DFT results

Q: What does r2SCAN+rVV10 give for S4Sn2Te2Zr (space group P-3m1, trigonal) (at 6 gigapascals)?
A: The electronic DOS in a window of about ±0.2 eV centered on the Fermi energy is 0.273 states/eV per atom.

Q: What does BEEF-vdW give for Pt2Sn3 (space group P21/m) (-1.5% biaxial strain in the (010) plane)?
A: The electronic DOS in a window of about ±0.2 eV centered on the Fermi energy is 0.416 states/eV per atom, the energy difference ΔE with respect to the unstrained lattice is 2.164 meV per atom and the direction-averaged in-plane stress σip (positive for tension) is -0.815 GPa.

Task: estimate the r2SCAN meta-GGA result for Ni3Bi2Te2 (space group C2/m) (remark: doubtful: the average over energy may be far from the value at the Fermi level itself, and can even change the other way).
Answer: electronic DOS in a window of about ±0.2 eV centered on the Fermi energy 0.575 states/eV per atom

Q: What does vdW-DF3-opt1 give for titanium triselenide (space group Cmcm, orthorhombic)?
A: The electronic DOS in a window of about ±0.2 eV centered on the Fermi energy is 0.244 states/eV per atom.

Q: What does HSE06 hybrid DFT give for Pd7Cu (space group Fm-3m)?
A: The electronic DOS in a window of about ±0.2 eV centered on the Fermi energy is 0.795 states/eV per atom.

Q: What does r2SCAN meta-GGA give for Y2Ni4AlSi3 (space group P-4m2) (-1.6% biaxial strain in the (001) plane) (remark: doubtful)?
A: The electronic DOS in a window of about ±0.2 eV centered on the Fermi energy is 0.520 states/eV per atom.

Q: What does DFT-LDA give for Ni2Si4Zr3 (space group C2/m, monoclinic)?
A: The electronic DOS in a window of about ±0.2 eV centered on the Fermi energy is 0.395 states/eV per atom.

Q: What does TM give for Cu2Ag (space group I4/mmm)?
A: The electronic DOS in a window of about ±0.2 eV centered on the Fermi energy is 0.288 states/eV per atom and the average electron speed at the Fermi level is 10.10 10⁵ m/s.

Task: estimate the r2SCAN+SOC result for MgZnSn (space group P63/mmc) (on the lattice of MgZnGe).
Answer: electronic DOS in a window of about ±0.2 eV centered on the Fermi energy 0.186 states/eV per atom

Task: estimate the optB88-vdW result for CCrN2Nb2 (space group I4/mmm, tetragonal).
Answer: electronic DOS in a window of about ±0.2 eV centered on the Fermi energy 0.415 states/eV per atom, degree of spin polarisation around EF 2.93 % and maximum spin magnetic moment on a single atom 1.757 Bohr magnetons

Q: What does r2SCAN meta-GGA give for Cr5Ir (space group P4/mmm) (-3% biaxial strain in the (001) plane) (remark: doubtful)?
A: The electronic DOS in a window of about ±0.2 eV centered on the Fermi energy is 0.703 states/eV per atom, the degree of spin polarisation around EF is 20.05 % and the maximum spin magnetic moment on a single atom is 1.854 Bohr magnetons.

Task: estimate the HSE03 result for HgSnYb (space group P6_3mc, hexagonal) (biaxial ε∥ = +2%, (0001) plane) (remark: doubtful).
Answer: electronic DOS in a window of about ±0.2 eV centered on the Fermi energy 0.148 states/eV per atom

Task: estimate the HSE06 hybrid DFT result for cobalt distannide (space group I4/mcm, tetragonal) (+2.4% [100] uniaxial strain, lateral dimensions fixed).
Answer: electronic DOS in a window of about ±0.2 eV centered on the Fermi energy 0.323 states/eV per atom, energy difference ΔE with respect to the unstrained lattice 7.419 meV per atom and uniaxial tensile stress (negative in compression) 5.300 GPa

Task: estimate the GGA-PBEsol result for CHf3N3Nb (space group I4mm, tetragonal).
Answer: electronic DOS in a window of about ±0.2 eV centered on the Fermi energy 0.276 states/eV per atom, Hill-averaged shear modulus GH 182.1 GPa, Hill-averaged Young's modulus 449.0 GPa, single-crystal elastic constant C11 628.5 GPa, single-crystal elastic constant C12 120.9 GPa and single-crystal elastic constant C13 112.4 GPa

Q: What does DFT-LDA give for rock-salt scandium(III) nitride (+4.5% [111] uniaxial strain, lateral dimensions fixed)?
A: The electronic DOS in a window of about ±0.2 eV centered on the Fermi energy is 0.035 states/eV per atom, the energy difference ΔE with respect to the unstrained lattice is 30.20 meV per atom and the uniaxial tensile stress (negative in compression) is 19.53 GPa.

Task: estimate the r2SCAN meta-GGA result for RuScZn5 (space group P4/mmm, tetragonal) ((001) plane strained biaxially by +2.4%, remaining dimensions unchanged).
Answer: electronic DOS in a window of about ±0.2 eV centered on the Fermi energy 0.580 states/eV per atom, energy difference ΔE with respect to the unstrained lattice 10.90 meV per atom and direction-averaged in-plane stress σip (positive for tension) 4.120 GPa